DFT results

Within HSE06 with spin–orbit coupling, holes in CaMg2As2 (space group P-3m1) is found to have a Seebeck coefficient at 900 K and a carrier concentration of 1e+18 cm⁻³ of 606 uV/K, a Seebeck coefficient at 900 K and a carrier concentration of 1e+19 cm⁻³ of 410 uV/K, a Seebeck coefficient at 900 K and a carrier concentration of 1e+20 cm⁻³ of 230 uV/K and a Seebeck coefficient at 900 K and a carrier concentration of 1e+21 cm⁻³ of 107 uV/K.

TaMo5Rh2 (space group P-4m2) was studied in DFT (PBEsol), where its bulk modulus K equals 274 GPa.

Within r2SCAN+rVV10 shifted to the HSE06 gap, BiTeI (space group P3m1) is found to have a refractive index perpendicular to the c axis at 589 nm of 4.61 and an index of refraction along c at a wavelength of 589 nm of 3.91.

Within r2SCAN+U, YFeGe2O7 (space group C2/m) is found to have a ⟨q_Bader⟩(Y) of 2.31 e, a ⟨q_Bader⟩(Fe) of 1.98 e, a ⟨q_Bader⟩(Ge) of 2.50 e and a ⟨q_Bader⟩(O) of -1.33 e.